r2SCAN predicts that TiCuAl in Amm2 has a unit-cell volume of 348.0 Å³, a number of atoms in the cell of 24 and a volume per atom of 14.50 Å³.
r2SCAN predicts that Ir4CeB4 in P4_2/n has a unit-cell volume (Z = 2) of 233.5 Å³.
PBEsol gives ZnK4P2 in R-3m a volume of the unit cell (hexagonal axes, 21 atoms) of 699.4 Å³ and a volume per atom of 33.30 Å³.
r2SCAN+U gives KLiMnCO7P in P2_1 a cell volume V of 322.1 Å³ and a number of formula units Z of 2.